First-principles data

Al5Sn2 (space group C2/m) / PBEsol / volume of the conventional unit cell (Z = 2): 276.6 Å³
TiAl2 (space group Cmmm, No. 65) / r2SCAN / volume of the conventional unit cell: 188.3 Å³ / number of atoms in the cell: 12 / volume per atom: 15.69 Å³
BaMnZnP2 (space group P42/mmc, No. 131) / r2SCAN / volume of the conventional unit cell: 213.2 Å³ / number of formula units Z: 2
NbZr3 (space group Pmm2, No. 25) / r2SCAN / volume of the conventional unit cell: 87.30 Å³ / number of atoms in the cell: 4
Ti4CN (space group I-4m2) / PBE / volume of the conventional unit cell (Z = 2): 157.1 Å³ / volume per atom: 13.09 Å³
LiZn2GaO4 (space group I-42m, No. 121) / HSE06 / volume of the conventional unit cell (Z = 2): 181.9 Å³
KAgIn2O4 (space group P-3m1) / r2SCAN / volume of the conventional unit cell: 117.0 Å³ / number of atoms in the cell: 8 / volume per atom: 14.62 Å³
TaCu2Al (space group P63/mmc, No. 194) / SOGGA / volume of the conventional unit cell (8 atoms): 110.8 Å³
NaYbSe2 (space group R-3m) / PBEsol / volume of the conventional unit cell (hexagonal axes, 12 atoms): 289.4 Å³
SrCuZnAs2 (space group I-4m2, No. 119) / PBEsol / volume of the conventional unit cell (Z = 2): 197.8 Å³ / volume per atom: 19.78 Å³
yttrium titanium tantalate (space group Cm, No. 8) / r2SCANh / volume of the conventional unit cell (18 atoms): 231.1 Å³
L12 SnNi3 (space group Pm-3m, No. 221) / HSE06 / volume of the conventional unit cell: 50.02 Å³ / number of atoms in the cell: 4 / volume per atom: 12.50 Å³
Ba4SrTe5 (space group R-3m, No. 166) / PBEsol / volume of the conventional unit cell (hexagonal axes): 1219 Å³ / number of formula units Z: 3
ilmenite-type zinc metatitanate (space group R-3, No. 148) / HSE06 / volume of the conventional unit cell (hexagonal axes): 309.3 Å³ / number of atoms in the cell: 30
Cd3Sn5O8 (space group Imm2) / PBE+D3(BJ) / volume of the conventional unit cell (Z = 2): 550.3 Å³
In2CuSn (space group P3m1, No. 156) / PBE / volume of the conventional unit cell (4 atoms): 95.20 Å³
KBa7Sr7Gd(O2)16 (space group P1) / r2SCAN / volume of the conventional unit cell (Z = 1): 748.8 Å³
BaSm5Al3Si9ON20 (space group P1, No. 1) / HSE06 / volume of the conventional unit cell (Z = 1): 479.7 Å³
Ba4AsBiO (space group I4mm, No. 107) / SevenNet-l3i5 (machine-learned potential) / volume of the conventional unit cell: 524.1 Å³ / number of atoms in the cell: 14
C20H10F2N2O2 (space group P-1, No. 2) / r2SCAN+rVV10 / volume of the conventional unit cell: 366.8 Å³ / number of formula units Z: 1
magnesium cyanamide (space group I-42d, No. 122) / r2SCANh / volume of the conventional unit cell (16 atoms): 120.6 Å³
Cd3Se2S (space group Imm2, No. 44) / PBE / volume of the conventional unit cell: 342.5 Å³ / number of formula units Z: 2
C6H14N4O4Te2 (space group P-1) / r2SCAN+D3(BJ) / volume of the conventional unit cell: 350.4 Å³ / number of atoms in the cell: 30
CoPt2IrTe6 (space group R3m, No. 160) / PBEsol / volume of the conventional unit cell (hexagonal axes, Z = 3): 679.5 Å³
Hf5Au (space group P4/mmm, No. 123) / MACE-MPA-0 (machine-learned potential) / volume of the conventional unit cell (6 atoms): 128.0 Å³
Co3Cu2 (space group C2/m, No. 12) / PBEsol / volume of the conventional unit cell: 108.6 Å³ / number of atoms in the cell: 10
Y2Si3O9 (space group P63/mcm, No. 193) / r2SCAN+rVV10 / volume of the conventional unit cell: 370.4 Å³ / number of atoms in the cell: 28
Rb2NaTmF6 (space group I4/m, No. 87) / r2SCAN / volume of the conventional unit cell: 335.4 Å³ / number of formula units Z: 2
Na3Pm2HoSe6 (space group C2/m) / r2SCAN+rVV10 / volume of the conventional unit cell: 621.8 Å³ / number of formula units Z: 2
GaNbC2 (space group P63mc, No. 186) / r2SCAN+rVV10 / volume of the conventional unit cell: 107.4 Å³ / number of atoms in the cell: 8
Fe5SiB2 (space group I4/mcm, No. 140) / r2SCAN / volume of the conventional unit cell (Z = 4): 315.8 Å³
Ba5Zn6 (space group P-6m2, No. 187) / HSE06 / volume of the conventional unit cell (Z = 1): 355.3 Å³